First-principles data

compound; symmetry; theory; result
trigonal BaPdPuO6; P-31c, No. 163; r2SCAN; "computed least direct gap 0.91 eV; computed band gap with spin-orbit coupling 0.77 eV"
monoclinic MnRhTiS4; Cm, No. 8; r2SCAN; "nearest neighbours (Ti–S) 2.31 Å; nearest neighbours (Rh–S) 2.38 Å; nearest neighbours (Mn–S) 2.48 Å"